Computed values

[r2SCAN] Al₃VTi₂ (Cmmm, no. 65): shear modulus = 73.8 GPa, E = 182 GPa, ν = 0.23, crystal density = 4.03 g/cm3, hydrostatic bulk modulus = 113 GPa, universal anisotropy index A^U = 2.0
[PBEsol+SOC] L12 Pt₃Mn (Pm-3m, no. 221): average DOS within approximately ±0.4 eV of the Fermi level = 0.826 states/eV per atom, largest atomic spin magnetic moment = 3.653 μ_B, maximum magnitude of the site-projected orbital moment = 0.019 μ_B; vs experiment: ordered moment = 3.64 μB (Cu3Au type, for Mn)
[r2SCAN] Y2HfFe9 (R-3m): compression modulus = 119 GPa
[r2SCAN+rVV10] NpCdCsS₃ (Cmcm, no. 63): net magnetization = 0.00 μB/atom
[r2SCAN] TiZr₃Hf₄ (Pmm2, no. 25): unscreened Drude plasma frequency ħω_p = 2.88 eV, minimum principal-axis bare plasma energy ħω_p,min = 2.68 eV, lowest plasmon energy = 7.99 eV, plasmonic figure of merit −ε′/ε″ at 633 nm = 0.03, absorptance averaged over the solar spectrum in the opaque limit = 40 %, T_vis of a 10 nm film = 17 %
[HSE06] AgNa₂AsS₄ (I-4, no. 82): calculated smallest valence-to-conduction band gap at the same k-point = 2.392 eV, direction-averaged hole mass mh (harmonic mean) = 0.992 mₑ
[r2SCAN with HSE06 band edges] La₃Ba₄F₁₇ (P1, no. 1), V_F defect, Wyck. 1a, frac. coords. 0.52 -0.0 0.83 (remark: further charges may be stable): number of unpaired electrons in the +1 charge state = 0.00, number of unpaired electrons in the 0 charge state = 1
[r2SCAN] UCr₂Rb₂O₁₀ (P-1, no. 2): compression modulus = 19 GPa
[r2SCAN+rVV10] Cu3ReCl2F6 (C2/m): 2p-projected electron count per F site in the occupied bands = 5.6, occupied F 2p band centre relative to EF = -6.13 eV
[r2SCAN+rVV10] C₁₃H₁₂ClNO₂ (P-1, no. 2): average Bader volume per C atom = 9.1 Å³, average Bader volume per H atom = 6.5 Å³, average Bader volume per O atom = 15.9 Å³, average Bader volume per N atom = 15.3 Å³, average Bader volume per Cl atom = 27.9 Å³
[r2SCAN] OsDyB₄ (Pbam, no. 55): DOS at EF with SOC = 0.14 per eV per atom
[r2SCAN] CrMn₄Se₈ (R-3m, no. 166): Fermi-level DOS projected onto Mn 3d orbitals (per eV per Mn atom) = 0.24, Fermi-level DOS projected onto Cr 3d orbitals (per eV per Cr atom) = 0.35, Fermi-level DOS projected onto Se 4p orbitals (per eV per Se atom) = 0.29